{"compound": "hexagonal ScGaO3", "space_group": "P6_3cm", "method": "r²SCAN", "cell volume V (30 atoms) [Å³]": 326.7}
{"compound": "orthorhombic YScAg3", "space_group": "Cmcm", "method": "HSE06", "conventional cell volume [Å³]": 422.3, "number of atoms in the cell": 20}
{"compound": "Pd11S2", "space_group": "P-4m2", "method": "r²SCAN", "unit-cell volume [Å³]": 207.6, "number of atoms in the cell": 13}
{"compound": "monoclinic InB3NP3", "space_group": "Pm", "method": "LDA", "volume of the conventional unit cell (8 atoms) [Å³]": 102.4, "volume per atom [Å³]": 12.81}
{"compound": "NiGa2S4", "space_group": "C2/m", "method": "rVV10", "unit cell volume (14 atoms) [Å³]": 281.7, "volume per atom [Å³]": 20.12}
{"compound": "monoclinic FrMn5Te8", "space_group": "C2/m", "method": "r2SCAN+rVV10", "unit-cell volume [Å³]": 795.8, "number of atoms in the cell": 28}
{"compound": "HfNbCN", "space_group": "R3m", "method": "PBEsol", "volume of the conventional unit cell (hexagonal axes, Z = 3) [Å³]": 135.0}
{"compound": "monoclinic YLu2F3Br6", "space_group": "C2/m", "method": "optB88-vdW", "unit cell volume (Z = 2) [Å³]": 661.2, "volume per atom [Å³]": 27.55}
{"compound": "tetragonal Rb2SBr4", "space_group": "I4/mmm", "method": "HSE06", "cell volume [Å³]": 548.5, "number of formula units Z": 2}
{"compound": "B6C2F12", "space_group": "R-3", "method": "rev-vdW-DF2", "volume of the unit cell (hexagonal axes, 60 atoms) [Å³]": 758.4}
{"compound": "In3GaN4", "space_group": "P-4m2", "method": "r²SCAN", "cell volume [Å³]": 116.1, "number of formula units Z": 1}
{"compound": "tetragonal YOs2Si2", "space_group": "I4/mmm", "method": "PBEsol", "volume of the conventional unit cell (Z = 2) [Å³]": 164.1}
{"compound": "tetragonal Ta5Re2Os8Al5", "space_group": "P4/mmm", "method": "r²SCAN", "volume of the unit cell [Å³]": 297.2, "number of formula units Z": 1}
{"compound": "pyrite-type SiN2", "method": "PBEsol", "cell volume V (12 atoms) [Å³]": 87.69}
{"compound": "tetragonal Zr2CoIn8", "space_group": "P4/mmm", "method": "PBEsol", "unit-cell volume [Å³]": 229.3, "number of formula units Z": 1}
{"compound": "tetragonal PtAl4Pb", "space_group": "P4/mmm", "method": "r²SCAN", "unit-cell volume (6 atoms) [Å³]": 121.9, "volume per atom [Å³]": 20.32}
{"compound": "monoclinic Ti4FeS8", "space_group": "C2/m", "method": "CHGNet 0.3.0 (machine-learned potential)", "cell volume [Å³]": 439.8, "number of atoms in the cell": 26}
{"compound": "tetragonal Ce3HfO8", "space_group": "P4/mmm", "method": "r²SCAN", "unit cell volume [Å³]": 152.5, "number of atoms in the cell": 12}
{"compound": "monoclinic Ca3Pb2SnTe6", "space_group": "C2/m", "method": "r2SCAN+rVV10", "cell volume V (24 atoms) [Å³]": 794.6}
{"compound": "cubic MnNi6AlH2", "space_group": "Fm-3m", "method": "r²SCAN", "unit-cell volume [Å³]": 371.6, "number of atoms in the cell": 40, "volume per atom [Å³]": 9.290}
{"compound": "LaCeAl2Sn2", "space_group": "P-6m2", "method": "PBEsol", "conventional cell volume [Å³]": 301.0, "number of atoms in the cell": 12, "volume per atom [Å³]": 25.08}
{"compound": "As4MnOs2O14", "space_group": "P-1", "method": "PBE+U", "volume of the conventional unit cell [Å³]": 279.1, "number of atoms in the cell": 21, "volume per atom [Å³]": 13.29}
{"compound": "triclinic ordered W0.5Mo0.5Se1.75S0.25", "space_group": "P1", "method": "r2SCAN+rVV10", "cell volume V [Å³]": 244.6, "number of atoms in the cell": 12}
{"compound": "B2 NiAl", "space_group": "Pm-3m", "method": "r²SCAN", "cell volume V [Å³]": 23.48, "number of atoms in the cell": 2, "volume per atom [Å³]": 11.74}